| crystal | space group | theory | ΔE<sub>f</sub> [eV per atom] |
|---|---|---|---|
| BrCl<sub>5</sub>K<sub>3</sub>Lu | P1, #1 | hybrid DFT (HSE06) | -2.23 |